[HSE06] EuHf(BO3)2 (space group R-3): calculated band gap = 3.34 eV